Calculated properties

r²SCAN gives NiRh12Ir3 [P4/mmm, #123] a dNN(Ni–Rh) of 2.65 angstrom, a distance between nearest rhodium atoms of 2.65 angstrom and a dNN(Rh–Ir) of 2.67 angstrom.
r²SCAN+rVV10 shifted to the HSE06 gap gives Rb2OsO2Cl4 [I4/mmm, #139] a refractive index extrapolated to infinite wavelength of 1.87, an ε∞ of 3.51, a refractive index at a wavelength of 589 nm of 1.93, a Δn(λ → ∞) of 0.213, a birefringence value (Δn) at λ = 589 nm of 0.256 and an Abbe number of 21.